Computed values

compound, space group, system, functional, remark, result
CuAlTeS, "Cc, monoclinic", antisite sulfur on the tellurium sublattice, HSE06 hybrid DFT, -, trap level Et − Ev (0/-2) 2.46 eV; trap depth Ec − Et (0/-2) 0.02 eV
wurtzite CdSe, -, native selenium interstitial, HSE06 hybrid DFT, -, trap level Et − Ev (+2/+1) 0.18 eV; trap depth Ec − Et (+2/+1) 1.40 eV; trap level Et − Ev (+1/0) 0.50 eV; trap depth Ec − Et (+1/0) 1.09 eV
LaGeBO₅, "P3₁, trigonal", beryllium-on-boron substitution, r²SCAN with HSE06 band edges, -, trap level Et − Ev (0/-1) 1.61 eV; trap depth Ec − Et (0/-1) 4.48 eV
Na3As, P63/mmc, "Na vacancy, site 4f at 1/3 2/3 0.58", r²SCAN with HSE06 band edges, further charges may be stable, trap level Et − Ev (0/-1) 0.19 eV; trap depth Ec − Et (0/-1) 0.55 eV
BaGe₄O₉, "P321, trigonal", "germanium vacancy, Wyckoff site 6g, x = 0.15, y = 0.66, z = 0.59", HSE06 hybrid DFT, -, trap level Et − Ev (+1/0) 2.11 eV; trap depth Ec − Et (+1/0) 3.09 eV; trap level Et − Ev (0/-2) 3.04 eV; trap depth Ec − Et (0/-2) 2.16 eV
alpha-Al₂O₃, -, carbon-on-oxygen substitution paired with a copper interstitial, r2SCAN meta-GGA, a level of C_O–Cu_i may be missing, trap level Et − Ev (+1/0) 2.91 eV; trap level Et − Ev (0/-1) 4.37 eV
La₄Bi₂S₉, "Pnma, orthorhombic", "antisite bismuth on the sulfur sublattice, 4c site (0.44, 0.25, 0.21)", HSE06 hybrid DFT, further charges may be stable, trap level Et − Ev (+3/+1) 0.63 eV; trap depth Ec − Et (+3/+1) 1.07 eV; trap level Et − Ev (+1/-1) 1.10 eV; trap depth Ec − Et (+1/-1) 0.60 eV
AgCd2GaS4, Pmn21, Cd vacancy, r²SCAN with HSE06 band edges, further charges may be stable, trap level Et − Ev (-1/-2) 1.04 eV; trap depth Ec − Et (-1/-2) 1.18 eV
Ba₂ZrTiO₆, "Fm-3m, cubic", antisite titanium on the zirconium sublattice, HSE06 hybrid DFT, -, trap level Et − Ev (+2/0) 1.01 eV; trap depth Ec − Et (+2/0) 2.86 eV; trap level Et − Ev (0/-1) 3.67 eV; trap depth Ec − Et (0/-1) 0.20 eV
BaMgF₄, "Cmc2₁, orthorhombic", "sulfur-on-fluorine substitution, Wyckoff position 4a (0, 0.08, 0.55)", HSE06 hybrid DFT, further charges may be stable, trap level Et − Ev (+3/+1) 2.82 eV; trap depth Ec − Et (+3/+1) 6.49 eV; trap level Et − Ev (+1/0) 3.22 eV; trap depth Ec − Et (+1/0) 6.10 eV; trap level Et − Ev (0/-1) 4.49 eV; trap depth Ec − Et (0/-1) 4.82 eV
Sr2MgWO6, I4/m, W vacancy, HSE06 hybrid DFT, -, trap level Et − Ev (+4/+3) 0.50 eV; trap depth Ec − Et (+4/+3) 3.95 eV; trap depth Ec − Et (+3/+2) 3.02 eV
MgCdO₂, "R3m, rhombohedral", indium-on-cadmium substitution, HSE06 hybrid DFT, -, trap level Et − Ev (+1/0) 2.11 eV; trap depth Ec − Et (+1/0) 0.06 eV